Simulation summary

Formula & Space group & Theory & Remark & Result \\
\hline
Nb9Rh & P4/mmm & PBE & - & cell volume (Z = 1) 177.0 Å³ \\
Bi2IrSe5 & P-1 & r2SCAN+rVV10 & - & unit-cell volume (48 atoms) 1210 Å³ \\
Zr3TiS8 & R-3m & rVV10 & - & cell volume (hexagonal axes) 820.8 Å³; number of formula units Z 3 \\
FeIn2Al2O6N & P63mc & r2SCAN+U & - & cell volume 265.7 Å³; number of formula units Z 2 \\
zirconium(III) chloride (ZrCl3) & P63/mcm & B3LYP & it relaxed far from the starting structure & cell volume V 582.4 Å³; number of atoms in the cell 8 \\
TiSi & Cmmm & PBEsol & - & unit-cell volume 56.45 Å³; number of formula units Z 2 \\
La2Rh2Ir3B4 & Fmmm & r2SCAN & - & conventional cell volume 633.2 Å³; number of atoms in the cell 44; volume per atom 14.39 Å³ \\
Zr4C2AsSe & P-6m2 & PET-MAD-S 1.6 (machine-learned potential) & - & unit-cell volume 131.6 Å³; number of formula units Z 1 \\